DFT results

Pt5InP in P4/mmm, tetragonal / PET-OMAD-S (machine-learned potential) / G_VRH 61.33 GPa / E_Hill 168.3 GPa / elastic stiffness constant C11 287.7 GPa / elastic stiffness constant C12 207.6 GPa / elastic stiffness constant C13 165.1 GPa / elastic stiffness constant C33 319.0 GPa
In2SeS in Cm, monoclinic, 2D sheet, 1 layer / PBE+D3(BJ) / cleavage energy 0.30 J/m²
YRhGeH in P4/nmm / DFT (r2SCAN) / formation energy -0.92 eV/atom
SrCdSbP in P4/nmm, tetragonal / r2SCAN+rVV10 / solar absorptivity of a planar surface 53 % / LSPR quality factor −ε′/ε″ (λ = 633 nm) 0.00 / spectral reflectance at 633 nm 30 %